1. K₂CaPbBr₆ (potassium calcium lead bromide) (R3, rhombohedral): PET-OMAD-S (machine-learned potential) lowest optical phonon frequency at Γ (imaginary shown as negative) 43.62 cm^-1
2. amorphous SrTiO₃, Nᵢ, site-averaged: r²SCAN (remark: the same calculation in HSE06 failed its lab check; a learned potential made the glass) charge-state transition level (0/+) referenced to the VBM 1.61 eV, charge-state transition level (-/0) referenced to the VBM 1.98 eV, charge-state transition level (2-/-) referenced to the VBM 2.81 eV, charge-state transition level (3-/2-) referenced to the VBM 2.17 eV, charge-state transition level (-/+) referenced to the VBM 1.79 eV, charge-state transition level (3-/-) referenced to the VBM 2.49 eV
3. HgAuAsS3 (Cc): r2SCAN+rVV10 V_zz at the As nucleus -19.2 ×10²¹ V/m², η of the EFG at As 0.09, As quadrupolar coupling constant C_Q (absolute value) 144 MHz, highest zero-field quadrupole resonance frequency of the As nuclei 72.2 MHz
4. intermetallic Ca₆MgIn₅ (Cmmm, orthorhombic): r²SCAN real dielectric function ε_1(633 nm) -5.1, imaginary part of the dielectric function at 633 nm 14
5. intermetallic Zr₂TaFe (P4mm, tetragonal): r2SCAN + SOC magnetocrystalline anisotropy K 0.68 MJ/m³, magnetocrystalline anisotropy (MCA) 0.32 meV per magnetic atom, anisotropy field 8.4 T, magnetic hardness parameter 4.56, upper limit of the energy product 8 kJ/m³, spin contribution to the magnetization 0.20 T
6. Li₃PtIn₃O₈ (lithium platinum indium oxide) (R3̄m, rhombohedral): r²SCAN hole effective mass in the ab plane 6.8 m_e, effective hole mass along the crystallographic c axis 5.1 m_e
7. intermetallic MgPd₄Sn₂ (R3̄m, rhombohedral), Pt_Pd (5-fold site), 1/16 substitution: PET-OMat-S (machine-learned potential) energy of substitution 0.09 eV
8. intermetallic YHf₂ (R3̄m, rhombohedral): MACE-MPA-0 (machine-learned potential) (remark: without LO-TO splitting) highest phonon wavenumber at q = 0 (without LO–TO splitting) 113 cm^-1
9. (BiₓSb₁₋ₓ)₂MgO₆ (x = 0.75) (P4₂/mnm, tetragonal), random solid solution: r²SCAN average volume per atom 12.3 Å3/atom
10. ordered Cd₀.₂Hg₀.₈S₀.₈Se₀.₂ (R3m, rhombohedral): Stillinger-Weber (force field) elastic tensor component C44 23.05 GPa, ν_VRH 0.325, v_L (polycrystal) 3.686 km/s, transverse acoustic velocity v_T in polycrystalline form 1.878 km/s, θ_D from the mean sound velocity 212.6 K
11. Tl₄MgBr₆ (thallium magnesium bromide) (P4/mnc, tetragonal): r2SCAN+rVV10 number of electrons in occupied 6s states per Tl atom 1.9, Tl 6s-band center vs. VBM (occupied states) -3.50 eV, number of electrons in occupied 6p states per Tl atom 0.9, number of electrons in occupied 4p states per Br atom 5.5, Br 4p-band center vs. VBM (occupied states) -1.70 eV
12. BaCdF₄ (barium cadmium fluoride) (Cmc2₁, orthorhombic): r²SCAN energy above the hull (EAH) 35 meV per atom, cohesive energy of the solid 4.41 eV/atom, density 5.27 g cm⁻³
13. Cr₃RhS₆ (chromium rhodium sulfide) (R3̄, rhombohedral): r²SCAN electron DOS mass m_de 0.46 m_e, 300 K effective density of conduction-band states N_C 7.8e+18 per cm³, E(next same-spin CB) − E(lowest CB) 0.00 eV, separation between the spin-up and spin-down conduction band minima 0.10 eV, m_h* 1.2 m_e, valence band DOS mass 3.1 m_e
14. CaPtGeSi (Cmcm, orthorhombic): r²SCAN Ca 3d PDOS at E_F (states/eV/Ca atom) 0.28, Pt 5d PDOS at E_F (states/eV/Pt atom) 0.25, Ge 4s PDOS at E_F (states/eV/Ge atom) 0.055, Ge 4p PDOS at E_F (states/eV/Ge atom) 0.32, Si 3p PDOS at E_F (states/eV/Si atom) 0.33
15. Cu₂ZnSnSe₃S (P1, triclinic), v_Se, 1a position (0.91, 0.85, 0.25), optimal growth conditions for forming this defect: r2SCAN with HSE06 band edges (remark: further charges may be stable) defect formation energy of the 0 charge state for E_F at the valence band edge 1.26 eV
16. amorphous indium hafnium zinc gallium oxide (Hf/(In+Hf+Zn+Ga) = 0.24, Zn/(In+Hf+Zn+Ga) = 0.12, Ga/(In+Hf+Zn+Ga) = 0.07): r2SCAN with HSE06's shift (remark: a learned potential made the glass) optical constant n at 633 nm 2.092